| formula | space group | case | method | remark | result |
|---|---|---|---|---|---|
| palladium ditelluride (PdTe2) | Cmc21, orthorhombic | - | r²SCAN+rVV10 | - | mean Bader basin volume (Pd) 17.9 Å³; mean Bader basin volume (Te) 29.5 Å³ |
| Cs2LiScCl6 | R-3m, rhombohedral | n-type conduction | r²SCAN + SOC | The electrons are so heavy that they may hop rather than move in bands, which the calculation assumes | highest power factor over relaxation time (300 K) 8.1 ×10¹⁰ W/(m K² s); highest power factor over relaxation time (600 K) 7.5 ×10¹⁰ W/(m K² s); highest power factor over relaxation time (900 K) 6.5 ×10¹⁰ W/(m K² s) |
| Cu (111)/Ta2O5 (110) (B-type pentoxide type) | - | - | r²SCAN+rVV10 with HSE06 band edges | - | electron barrier 1.83 eV |
| PtSiS | Pca21 | temperature: 300 | r²SCAN | - | lattice thermal conductivity in its best direction at 300 K by the Boltzmann equation in r2SCAN 41.72 W/(m K); mean lattice thermal conductivity with one isotope of each element at 300 K by the Boltzmann equation in r2SCAN 36.48 W/(m K); share of the heat-carrying phonons' scattering that is by four-phonon collisions at 300 K by the Boltzmann equation in r2SCAN 3.9 %; free path beyond which half of the heat is carried at 300 K by the Boltzmann equation in r2SCAN 207.0 nm; lattice thermal conductivity along a at 300 K by the Boltzmann equation in r2SCAN 38.10 W/(m K); lattice thermal conductivity along b at 300 K by the Boltzmann equation in r2SCAN 26.60 W/(m K) |
| LuAlTa2O8 | P2/m | - | PET-OMAD-S (machine-learned potential) | - | lowest optical phonon at the zone centre (negative if imaginary) 25.89 cm⁻¹ |
| Mn23B2C4 | Imm2 | - | r²SCAN | - | site moments (B) 0.06 μB |
| SrAl2Sb2O7 | R32, rhombohedral | H_i defect, growth conditions giving the lowest defect formation energy | r²SCAN with HSE06 band edges | further charges may be stable | formation energy with Fermi level at valence band top (charge +1) -1.33 eV; formation energy with Fermi level at valence band top (charge 0) 1.83 eV; formation energy with Fermi level at valence band top (charge -1) 4.92 eV |
| ScCo2Ga2 | I4/mmm, tetragonal | - | WC | - | density of states within about 0.4 eV of the Fermi level 0.801 states/eV per atom |